{"formula": "RuNiGe2", "sg": "Fm-3m", "xc": "PET-OMat-S (machine-learned potential)", "formation energy from the elements [eV/atom]": 0.0}
{"formula": "C10H7BrN2O2", "sg": "P-1", "xc": "r2SCAN+rVV10", "formation energy from the elements [eV/atom]": -0.1}
{"formula": "La₂AtBr₅", "sg": "Pm", "xc": "r2SCAN+rVV10", "formation energy from the elements [eV/atom]": -2.2}
{"formula": "V₂S₃", "sg": "R3̄c", "xc": "r2SCAN meta-GGA", "formation energy from the elements [eV/atom]": -1.1}